Calculated properties

1. Cu0.508Ni0.492 (Fm-3m), random solid solution: DFT (r2SCAN) mean sizes of spin moments in atomic spheres (Ni) 0.51 μB
2. Y0.125Ca0.875VO3 (Pnma), random solid solution: r2SCAN+U mean sizes of spin moments in atomic spheres (V) 0.85 μB
3. Ti3Si0.25As0.75 (P42/n), random alloy: DFT (r2SCAN) mean sizes of spin moments in atomic spheres (Ti) 0.22 μB
4. Cu2Cd0.5Mn0.5SiSe4 (Pmn21), random alloy: DFT (r2SCAN) mean sizes of spin moments in atomic spheres (Mn) 4.28 μB
5. Zn0.5Ni0.5Pt (P4/mmm), random solid solution: DFT (r2SCAN) mean sizes of spin moments in atomic spheres (Ni) 0.99 μB, mean sizes of spin moments in atomic spheres (Pt) 0.16 μB
6. Y1.167Gd1.833GaO6 (Cmc2_1), random solid solution: DFT (r2SCAN) mean sizes of spin moments in atomic spheres (Gd) 6.84 μB
7. Fe0.25V1.75O3 (C2/c), random solid solution: r2SCAN+U mean sizes of spin moments in atomic spheres (V) 1.45 μB, mean sizes of spin moments in atomic spheres (Fe) 3.87 μB, mean sizes of spin moments in atomic spheres (O) 0.05 μB